Calculated properties

Formula  Space group  Method  Result
trigonal ZnScInF₆  P312  r²SCAN  F_vib including zero-point energy at 50 K 42 meV/atom; F_vib including zero-point energy at 100 K 38 meV/atom; F_vib including zero-point energy at 200 K 20 meV/atom; F_vib including zero-point energy at 298 K -8 meV/atom; F_vib including zero-point energy at 600 K -133 meV/atom; F_vib including zero-point energy at 1000 K -356 meV/atom
orthorhombic HoPtGa  Pnma  r²SCAN  CIELAB lightness L* 74; CIELAB red-green coordinate a* 2; yellowness (b*) 8; chroma in the CIE L*a*b* colour space 8